At the r2SCAN meta-GGA level, YV2B6 (space group P6/mmm) shows a distance to the convex hull of 172 meV/atom, an atomisation energy per atom of 6.23 eV/atom, a N(E_F) of 0.27 per eV per atom, a Sommerfeld constant without mass enhancement of 5.85 mJ/(mol K²) and a ρ_calc of 5.04 g/cm3. According to r2SCAN meta-GGA, TiNiRuIr (space group Pmmm) has a distance to the convex hull of 56 meV/atom, an atomisation energy per atom of 6.20 eV/atom, a N(E_F) of 0.79 per eV per atom, a Sommerfeld constant without mass enhancement of 7.48 mJ/(mol K²), a ρ_calc of 12.53 g/cm3 and an E_form (SOC) of -0.511 eV/atom. At the r2SCAN meta-GGA level, Sr2MgPt3Ga4 (space group P-4m2) shows a distance to the convex hull of 66 meV/atom, an atomisation energy per atom of 4.17 eV/atom, a N(E_F) of 0.54 per eV per atom, a Sommerfeld constant without mass enhancement of 12.7 mJ/(mol K²), a ρ_calc of 8.67 g/cm3 and an E_form (SOC) of -0.784 eV/atom. According to r2SCAN meta-GGA, Sc2MgPd4Al (space group R-3m) has a distance to the convex hull of 0.0 meV/atom, an atomisation energy per atom of 4.62 eV/atom, a N(E_F) of 0.52 per eV per atom, a Sommerfeld constant without mass enhancement of 9.68 mJ/(mol K²) and a ρ_calc of 7.18 g/cm3.